Calculations on ordered Ba₀.₅Sr₀.₅Ga [P4/mmm, tetragonal] with r2SCAN yield a permittivity at 633 nm (ε1) of -5.8 and a permittivity at 633 nm (ε2) of 15. Calculations on Mg₃RhGa [Cmcm, orthorhombic] with r2SCAN yield a permittivity at 633 nm (ε1) of -6.6 and a permittivity at 633 nm (ε2) of 21. Calculations on Ba₂Au₃Sn [Pmm2, orthorhombic] with r2SCAN yield a permittivity at 633 nm (ε1) of -2.6 and a permittivity at 633 nm (ε2) of 12. With r2SCAN, we obtain for SrCr2P2 [I4/mmm] a permittivity at 633 nm (ε1) of 4.2 and a permittivity at 633 nm (ε2) of 8.4. With r2SCAN, we obtain for NbVPd [P1̄, triclinic] a permittivity at 633 nm (ε1) of -3.5 and a permittivity at 633 nm (ε2) of 31. Calculations on Ba₂AgGa₃Al₄ [P4̄m2, tetragonal] with r2SCAN yield a permittivity at 633 nm (ε1) of 2.7 and a permittivity at 633 nm (ε2) of 28. Calculations on Ni₆RhPt [P4/mmm, tetragonal] with r2SCAN yield a permittivity at 633 nm (ε1) of -14 and a permittivity at 633 nm (ε2) of 26. Calculations on Sr2Rh3Ge [R-3m] with r2SCAN yield a permittivity at 633 nm (ε1) of -4.3 and a permittivity at 633 nm (ε2) of 20. With r2SCAN, we obtain for Sc₄C₂TeSe [P6̄m2, hexagonal] a permittivity at 633 nm (ε1) of 13 and a permittivity at 633 nm (ε2) of 8.3. Calculations on Ti4MnBe3 [P4/mmm] with r2SCAN yield a permittivity at 633 nm (ε1) of 13 and a permittivity at 633 nm (ε2) of 28. Calculations on La2Cu2Si [Cmmm] with r2SCAN yield a permittivity at 633 nm (ε1) of 1.5 and a permittivity at 633 nm (ε2) of 17. With r2SCAN, we obtain for Hf₂Pt₂Au [P4/mbm, tetragonal] a permittivity at 633 nm (ε1) of 0.39 and a permittivity at 633 nm (ε2) of 12. With r2SCAN, we obtain for Rb₄Au₇Sn₂ [R3̄m, rhombohedral] a permittivity at 633 nm (ε1) of 3.2 and a permittivity at 633 nm (ε2) of 8.7. Calculations on MgAu₂In₂ [Pmmn, orthorhombic] with r2SCAN yield a permittivity at 633 nm (ε1) of -11 and a permittivity at 633 nm (ε2) of 18. Calculations on alpha-ThSi2-type ytterbium disilicide with r2SCAN yield a permittivity at 633 nm (ε1) of -4.8 and a permittivity at 633 nm (ε2) of 21. Calculations on Hf₂ZrZnN [Cmcm, orthorhombic] with r2SCAN yield a permittivity at 633 nm (ε1) of 3.6 and a permittivity at 633 nm (ε2) of 20.